HSE06 hybrid DFT run on zircon-type lutetium(III) phosphate finished: total spin moment = 0.00 μB/formula unit
r²SCAN+rVV10 run on ScSbTe in P4/nmm, no. 129 finished: total spin moment = 0.00 μB/formula unit
r2SCAN meta-GGA run on HfSnO3 in R3m, no. 160 finished: total spin moment = 0.00 μB/formula unit
r²SCAN+U run on Rb2CoTe3O12 in P-1, no. 2 finished: total spin moment = 0.00 μB/formula unit
HSE06 hybrid DFT run on NaLiTiO3 in C2/c finished: total spin moment = 0.00 μB/formula unit
DFT (PBEsol) run on TlMo3Se3 in P63/m finished: total spin moment = 0.00 μB/formula unit
HSEsol run on magnesium polonide (MgPo) in F-43m, no. 216 finished: total spin moment = 0.00 μB/formula unit
r²SCAN+rVV10 run on K2HfSe3 in P-31m finished: total spin moment = 0.00 μB/formula unit
r2SCAN meta-GGA run on BaCuO2 in I4/mmm finished: total spin moment = 0.00 μB/formula unit
r2SCAN meta-GGA run on KMg2F5 in P-62m finished: total spin moment = 0.00 μB/formula unit
r2SCAN meta-GGA run on Na4Nb4Mo5O27 in C2, no. 5 finished: total spin moment = 0.00 μB/formula unit
r²SCAN+U run on CaNi3O6 in C2/m, no. 12 finished: total spin moment = 0.00 μB/formula unit
r2SCAN meta-GGA run on Pb6Cu2S7 in R-3 finished: total spin moment = 0.00 μB/formula unit
r²SCAN+rVV10 run on BaCu2TiS4 in P21/c, no. 14 finished: total spin moment = 0.00 μB/formula unit
DFT (PBEsol) run on Co2Ni3Al3 in Amm2 (remark: another spin order may be lower) finished: total spin moment = 1.05 μB/formula unit
r2SCAN meta-GGA run on Lu5Zr3Co16 in P-4m2 finished: total spin moment = 16.77 μB/formula unit
DFT (PBEsol) run on MnCoNiSi in F-43m, no. 216 finished: total spin moment = 4.61 μB/formula unit
r²SCAN+rVV10 run on BaPtGe3 in I4mm, no. 107 finished: total spin moment = 0.00 μB/formula unit
r2SCAN meta-GGA run on LiLa2Ga in Fm-3m, no. 225 finished: total spin moment = 0.00 μB/formula unit
r²SCAN+rVV10 run on Hf5Ti11O32 in I-4m2, no. 119 finished: total spin moment = 0.00 μB/formula unit
DFT (PBEsol) run on SmIr3B in Pm-3m, no. 221 (remark: another spin order may be lower) finished: total spin moment = 5.05 μB/formula unit
DFT (PBE) run on LiSnS2 in R-3m, no. 166 finished: total spin moment = 0.00 μB/formula unit
AM05 run on Mn2RhIn in F-43m, no. 216 (remark: not the ground state) finished: total spin moment = 7.48 μB/formula unit
LAK run on NaLi2MoO4 in I-4, no. 82 (remark: another spin order may be lower) finished: total spin moment = 1.00 μB/formula unit